First-principles data

RbYMnTe3 (space group Cmcm) was studied in r2SCAN+rVV10, where its magnetic moment equals 0.00 μB/formula unit.

Within r2SCAN+U, BaU2O7 (space group I4/mmm) is found to have a magnetic moment per formula unit of 0.00 μB.